Zr5Pb3Te in P6_3/mcm, #193 by r²SCAN => g(E_F) 0.29 per eV per atom
Y5CoIn2 in Pbam, #55 by r²SCAN => g(E_F) 0.52 per eV per atom
BaSr2Mg2 in P4/mbm by r²SCAN => g(E_F) 0.82 per eV per atom
Sc2AuAl in P4/mmm, #123 by r²SCAN => g(E_F) 0.51 per eV per atom